First-principles data

With hybrid DFT (HSE06), we obtain for Cu$_3$P$_6$Si$_3$Sn$_2$ [I$\bar{4}$3m] (temperature: 300) a relative weight of the four-phonon channel in the scattering of phonons that carry heat, from HSE06-based Boltzmann transport at 300 K of 13.6 %.